Li$_{3}$TlTiSe$_{4}$ (No. 215), temperature: 600, doping: 21 by a relaxation time of 10 fs in r2SCAN with spin-orbit coupling => peak power factor with electrons at 600 K for 10 fs 23.2 μW/(cm K²), peak power factor with holes at 600 K for 10 fs 29.2 μW/(cm K²)